formula, space group, theory, remark, result
CsScSSe, R3m, MS-B86bl, -, unit cell volume (hexagonal axes) 343.9 Å³; number of formula units Z 3
Tl2BiO5, C2/c, MACE-MPA-0 (machine-learned potential), -, unit cell volume 503.9 Å³; number of formula units Z 4; volume per atom 15.75 Å³
Sr2Mn2OTe2F2, I4/mmm, DFT-HSE06, -, unit cell volume (18 atoms) 367.6 Å³
Fe2Pt3CoNi2, Pmm2, SevenNet-0 (machine-learned potential), -, unit cell volume 104.0 Å³; number of formula units Z 1; volume per atom 13.00 Å³
CeCo3B2, P6/mmm, GAM, -, unit cell volume 64.66 Å³; number of atoms in the cell 6
Y3TlZnAs2P2, Cmm2, PET-OMat-S (machine-learned potential), -, unit cell volume 569.5 Å³; number of atoms in the cell 18
Ru7Ag3, P-6m2, DFT-r2SCAN, -, unit cell volume (10 atoms) 145.7 Å³
braunite (Mn7SiO12), -, r²SCAN+rVV10, -, unit cell volume 1654 Å³; number of atoms in the cell 160; volume per atom 10.34 Å³
NdTiTe3, Cmcm, r²SCAN+rVV10, -, unit cell volume 574.0 Å³; number of formula units Z 4
bcc Fe, Im-3m, DFT (LDA), -, unit cell volume (2 atoms) 20.88 Å³
NbPt3, I4/mmm, DFT-PBEsol, -, unit cell volume 122.9 Å³; number of atoms in the cell 8
huntite-type YSc3B4O12, -, MACE-MPA-0+D3(BJ) (machine-learned potential), -, unit cell volume (hexagonal axes) 653.1 Å³; number of atoms in the cell 60; volume per atom 10.89 Å³
Pb2Cu2ZnO2S2, I4/mmm, DFT-PBEsol, -, unit cell volume (Z = 2) 276.3 Å³
Cr5Pb, Cmmm, BEEF-vdW, doubtful, unit cell volume (12 atoms) 175.9 Å³
Cs2HgSe2, C2/m, DFT-HSE06, -, unit cell volume (Z = 2) 455.1 Å³
D019 Fe3Ge, -, DFT-PBEsol, -, unit cell volume (8 atoms) 92.87 Å³